DFT results

Pb2BiNbO6 in P4/mmm
functional: DFT-PBE
volume of the conventional unit cell (10 atoms): 157.4 Å³
volume per atom: 15.74 Å³

C$_{6}$O$_{3}$N$_{6}$ in P6$_{3}$/m
functional: r2SCAN+rVV10
cell volume V (Z = 2): 382.2 Å³

Zn$_{2}$Sn$_{2}$P$_{3}$Sb in P1
functional: DFT-PBEsol
unit-cell volume (8 atoms): 193.8 Å³

Hg$_{2}$PbGeP$_{4}$ in I$\bar{4}$
functional: DFT-r2SCAN
unit cell volume: 394.5 Å³
number of formula units Z: 2
volume per atom: 24.65 Å³

BaAu$_{5}$Zn in I$\bar{4}$m2
functional: DFT-HSE06
unit cell volume: 290.9 Å³
number of atoms in the cell: 14

LiBF$_{4}$ in Cc
functional: PBE0
volume of the unit cell: 333.8 Å³
number of formula units Z: 4
volume per atom: 13.91 Å³

CaI$_{2}$O$_{8}$ in P$\bar{1}$
functional: DFT-r2SCAN
unit cell volume: 146.6 Å³
number of atoms in the cell: 11
volume per atom: 13.33 Å³

Ti$_{4}$Ni$_{3}$Al$_{5}$ in Amm2
functional: DFT-PBE
cell volume: 347.8 Å³
number of atoms in the cell: 24

Zr$_{5}$Ge$_{4}$ in P6$_{3}$/mcm
functional: DFT-r2SCAN
cell volume (Z = 2): 343.4 Å³

C$_{48}$H$_{20}$I$_{4}$ in P$\bar{1}$
functional: DFT (LDA)
conventional cell volume (Z = 1): 806.5 Å³

Li$_{3}$Mn$_{2}$OsO$_{6}$ in C2/m
functional: DFT-r2SCAN
volume of the unit cell (Z = 2): 231.1 Å³

Ba$_{2}$GaO$_{3}$Br in P4/nmm
functional: DFT-r2SCAN
cell volume (Z = 2): 266.1 Å³
volume per atom: 19.01 Å³

Co$_{2}$NiPd$_{2}$Pt$_{5}$Cu$_{6}$ in P1
functional: EAM (force field)
volume of the unit cell (Z = 1): 208.0 Å³

MgCdSnSe$_{2}$S in Cm
functional: DFT-HSE06
conventional cell volume (Z = 4): 545.7 Å³

Dy$_{2}$PtSn in P2$_{1}$/m
functional: r2SCAN+rVV10
volume of the unit cell (8 atoms): 195.8 Å³

Cd$_{3}$SnMgSe$_{5}$ in R3m
functional: DFT-r2SCAN
unit cell volume (hexagonal axes, Z = 3): 701.2 Å³